formula, symmetry, theory, result
Nb2Rh3Pt, #65, r²SCAN, Vzz at the Nb nucleus -1.84 ×10²¹ V/m²; asymmetry parameter η of the Nb EFG tensor 0.26; Nb quadrupolar coupling magnitude 14.2 MHz; highest ν_NQR(Nb) 2.36 MHz
Rb2CaNiCl6, #166, r²SCAN+U+rVV10, Vzz at the Ca nucleus -0.81 ×10²¹ V/m²; asymmetry parameter η of the Ca EFG tensor 0.01; Ca quadrupolar coupling magnitude 0.802 MHz; highest ν_NQR(Ca) 0.172 MHz
ScMnFeB2, #119, r²SCAN, Vzz at the Sc nucleus -3.24 ×10²¹ V/m²; asymmetry parameter η of the Sc EFG tensor 0.00; Sc quadrupolar coupling magnitude 17.2 MHz; highest ν_NQR(Sc) 3.69 MHz; Vzz at the Mn nucleus 1.85 ×10²¹ V/m²; asymmetry parameter η of the Mn EFG tensor 0.00
Rb3H3P2O8, C2/m, r²SCAN, Vzz at the P nucleus -3.10 ×10²¹ V/m²; asymmetry parameter η of the P EFG tensor 0.23
Ti4VIr3, Pmmm, r²SCAN, Vzz at the V nucleus -5.08 ×10²¹ V/m²; asymmetry parameter η of the V EFG tensor 0.01; V quadrupolar coupling magnitude 6.39 MHz; highest ν_NQR(V) 1.37 MHz
Sc12ZnIn3, #123, r²SCAN, Vzz at the Zn nucleus -0.22 ×10²¹ V/m²; asymmetry parameter η of the Zn EFG tensor 0.00; Zn quadrupolar coupling magnitude 0.637 MHz; highest ν_NQR(Zn) 0.191 MHz
Sr2MnPt4Sb3, P-4m2, r²SCAN, Vzz at the Sr nucleus -0.46 ×10²¹ V/m²; asymmetry parameter η of the Sr EFG tensor 0.14; Sr quadrupolar coupling magnitude 3.43 MHz; highest ν_NQR(Sr) 0.571 MHz; Vzz at the Mn nucleus 3.21 ×10²¹ V/m²; asymmetry parameter η of the Mn EFG tensor 0.00
NaCaAlSi2O7, #4, r²SCAN, Vzz at the Na nucleus -0.75 ×10²¹ V/m²; asymmetry parameter η of the Na EFG tensor 0.67; Na quadrupolar coupling magnitude 1.89 MHz; highest ν_NQR(Na) 1.01 MHz; Vzz at the Ca nucleus -2.56 ×10²¹ V/m²; asymmetry parameter η of the Ca EFG tensor 0.05
Sr6Au5Bi, #65, r²SCAN, Vzz at the Bi nucleus -6.96 ×10²¹ V/m²; asymmetry parameter η of the Bi EFG tensor 0.49; Bi quadrupolar coupling magnitude 71.1 MHz; highest ν_NQR(Bi) 11.6 MHz
K2BaCeF8, #119, r²SCAN, Vzz at the F nucleus 4.10 ×10²¹ V/m²; asymmetry parameter η of the F EFG tensor 0.06
Y5Ge2B8, #127, r²SCAN, Vzz at the Ge nucleus -9.92 ×10²¹ V/m²; asymmetry parameter η of the Ge EFG tensor 0.67; Ge quadrupolar coupling magnitude 47.0 MHz; highest ν_NQR(Ge) 7.54 MHz
PdPtF6, R-3, r²SCAN, Vzz at the F nucleus 21.9 ×10²¹ V/m²; asymmetry parameter η of the F EFG tensor 0.35
Cs2CoO3, #64, r²SCAN+U, Vzz at the Co nucleus -7.71 ×10²¹ V/m²; asymmetry parameter η of the Co EFG tensor 0.39; Co quadrupolar coupling magnitude 78.3 MHz; highest ν_NQR(Co) 16.5 MHz
Cd(NO3)2·4H2O, #43, r²SCAN+rVV10, Vzz at the N nucleus -0.39 ×10²¹ V/m²; asymmetry parameter η of the N EFG tensor 0.93; N quadrupolar coupling magnitude 0.193 MHz; highest ν_NQR(N) 0.189 MHz; Vzz at the Cd nucleus 8.10 ×10²¹ V/m²; asymmetry parameter η of the Cd EFG tensor 0.11
BiAuS2, #13, r²SCAN+rVV10, Vzz at the Bi nucleus -13.0 ×10²¹ V/m²; asymmetry parameter η of the Bi EFG tensor 0.67; Bi quadrupolar coupling magnitude 133 MHz; highest ν_NQR(Bi) 21.3 MHz; Vzz at the S nucleus -4.77 ×10²¹ V/m²; asymmetry parameter η of the S EFG tensor 0.71
MgAg2Au3, #65, r²SCAN, Vzz at the Mg nucleus -0.33 ×10²¹ V/m²; asymmetry parameter η of the Mg EFG tensor 0.85; Mg quadrupolar coupling magnitude 1.58 MHz; highest ν_NQR(Mg) 0.429 MHz